crystal & space group & method & result \\
\hline
GeClI & Pnma & optB88-vdW & unit cell volume 351.3 Å³; number of atoms in the cell 12; volume per atom 29.28 Å³ \\
fcc lanthanum & - & r²SCAN & unit cell volume 148.5 Å³; number of atoms in the cell 4; volume per atom 37.12 Å³ \\
GaB$_5$N$_3$P$_3$ & P3m1 & rev-vdW-DF2 & unit cell volume (Z = 1) 118.5 Å³; volume per atom 9.872 Å³ \\
Ga$_3$CrMg$_2$ & Cmcm & r²SCAN & unit cell volume 412.3 Å³; number of atoms in the cell 24; volume per atom 17.18 Å³ \\
Ti$_2$P$_3$ & R-3m & r²SCAN & unit cell volume (hexagonal axes) 252.1 Å³; number of formula units Z 3 \\
potassium strontium vanadate & Pnma & r²SCAN & unit cell volume (28 atoms) 431.5 Å³ \\
Mo$_3$WTaS$_{10}$ & Cm & r2SCAN+D3(BJ) & unit cell volume (30 atoms) 540.7 Å³ \\
GeSi$_2$S$_6$ & C222 & MACE-MPA-0 (machine-learned potential) & unit cell volume (Z = 2) 519.1 Å³ \\